Q: What does r2SCAN give for Y2Pd4ZnGa3 (space group P-4m2)?
A: The (ρλ)_max (worst transport axis) is 22.0 ×10⁻¹⁶ Ω m².

Q: What does r2SCAN with spin–orbit coupling give for NaFeIn2F6 (space group Fm-3m)?
A: The MCA constant is -0.032 MJ/m³ and the anisotropy energy E_ani is -0.031 meV per magnetic atom.

Task: estimate the r2SCAN result for Sc2Ni2Ge (space group Immm).
Answer: mean atomic volume 15.6 Å³ per atom

Task: estimate the PBEsol result for Ir2TaV (space group I4/mmm).
Answer: mean atomic volume 14.6 Å³ per atom

Q: What does r2SCAN+rVV10 give for the C14H14Cl2N4Pb (100) surface (space group P2/c) (half a plane of Cl termination above half a plane of Pb, H, half a plane of Cl and C)?
A: The outward relaxation of surface Cl atoms relative to the slab center is -0.43 Å.

Task: estimate the r2SCAN result for Ca2InO6V (space group P21/c).
Answer: bulk modulus 169 GPa

Task: estimate the HSE06 with spin–orbit coupling result for p-type conduction in Al4GeS7 (space group Pmn21).
Answer: Seebeck coefficient at 900 K and a carrier concentration of 1e+18 cm⁻³ 790 μV/K, Seebeck coefficient at 900 K and a carrier concentration of 1e+19 cm⁻³ 591 μV/K, Seebeck coefficient at 900 K and a carrier concentration of 1e+20 cm⁻³ 392 μV/K and Seebeck coefficient at 900 K and a carrier concentration of 1e+21 cm⁻³ 189 μV/K

Q: What does HSE06 with spin–orbit coupling give for the AlAs1−xPx (x = 0.0625)/Ge heterojunction, pseudomorphic on Ge(110) (remark: this method failed a lab check: barrier for electrons)?
A: The CBO (second layer − the first layer) is 0.025 eV.

Q: What does r2SCAN+U+rVV10 give for TlCu(CO3)(OH) (space group P63/m)?
A: The calculated direct band gap is 2.44 eV and the calculated band gap in the presence of spin-orbit coupling is 2.19 eV.

Task: estimate the r2SCAN result for kappa-phase Hf9Mo4P.
Answer: elastic constant C11 207 GPa, elastic constant C12 104 GPa, elastic constant C13 112 GPa, elastic constant C33 261 GPa and elastic constant C44 72.8 GPa

Task: estimate the r2SCAN result for Ga2La2Pd3 (space group Cmcm).
Answer: shear modulus G 15 GPa and modulus of elasticity in tension 44 GPa

Q: What does PBEsol give for AgAl6Ca (space group P4/mmm)?
A: The DOS within ~0.4 eV of E_F is 0.266 states/eV per atom.